Calculated properties

## calcium cobalt fluoride (CaCo₂F₆) (space group P3̄1m, no. 162)
r2SCAN+U results
maximum phonon frequency: 504 1/cm
frequency of the highest longitudinal optical (LO) mode at the Γ point: 504 1/cm
first moment of the normalized phonon density of states: 261 1/cm
θD (from mean phonon frequency): 501 K
width of the widest forbidden frequency range between phonon bands: 0 1/cm
zero-point energy: 48.5 meV/atom

## VSbF₂ (space group C2/m, no. 12)
r2SCAN+U+rVV10 results
remark: has imaginary modes; may be too low, without LO-TO splitting
maximum phonon frequency: 475 1/cm

## Sr2ScGaO5 (space group Ima2)
r²SCAN results
maximum phonon frequency: 738 1/cm
first moment of the normalized phonon density of states: 309 1/cm
θD (from mean phonon frequency): 593 K
width of the widest forbidden frequency range between phonon bands: 18 1/cm
zero-point energy: 57.5 meV/atom
specific heat at constant volume at 298 K: 0.492 kJ/(kg K)

## titanium nickel antimonide (Ti₃Ni₄Sb₄) (space group I4̄2m, no. 121)
r²SCAN results
maximum phonon frequency: 296 1/cm
frequency of the highest longitudinal optical (LO) mode at the Γ point: 296 1/cm
first moment of the normalized phonon density of states: 196 1/cm
θD (from mean phonon frequency): 376 K
width of the widest forbidden frequency range between phonon bands: 11 1/cm
zero-point energy: 36.4 meV/atom

## MnTiF₆·6H₂O (space group R3̄, no. 148)
r2SCAN+U+rVV10 results
maximum phonon frequency: 3716 1/cm
frequency of the highest longitudinal optical (LO) mode at the Γ point: 3694 1/cm
first moment of the normalized phonon density of states: 944 1/cm
θD (from mean phonon frequency): 1811 K
width of the widest forbidden frequency range between phonon bands: 1936 1/cm
zero-point energy: 175.6 meV/atom

## Yb-Au-In compound YbAuIn (space group P6̄2m, no. 189)
r²SCAN results
maximum phonon frequency: 157 1/cm
first moment of the normalized phonon density of states: 87 1/cm
θD (from mean phonon frequency): 168 K
width of the widest forbidden frequency range between phonon bands: 0 1/cm
zero-point energy: 16.3 meV/atom
specific heat at constant volume at 298 K: 0.152 kJ/(kg K)

## Y2Te4O11 (space group C2/c)
r²SCAN results
maximum phonon frequency: 817 1/cm
frequency of the highest longitudinal optical (LO) mode at the Γ point: 817 1/cm
first moment of the normalized phonon density of states: 332 1/cm
θD (from mean phonon frequency): 636 K
width of the widest forbidden frequency range between phonon bands: 79 1/cm
zero-point energy: 61.7 meV/atom

## Mg₂In₂Se₄S (space group P3̄m1, no. 164)
r2SCAN+rVV10 results
maximum phonon frequency: 323 1/cm
frequency of the highest longitudinal optical (LO) mode at the Γ point: 323 1/cm
first moment of the normalized phonon density of states: 158 1/cm
θD (from mean phonon frequency): 303 K
width of the widest forbidden frequency range between phonon bands: 0 1/cm
zero-point energy: 29.4 meV/atom